Computed values

InGa2As3 (P3m1) by PET-MAD-S 1.6 (machine-learned potential) -> conventional cell volume (Z = 1) 148.2 Å³
TiAg2BeSe4 (I-4, #82) by SCAN+rVV10 -> conventional cell volume 366.3 Å³, number of formula units Z 2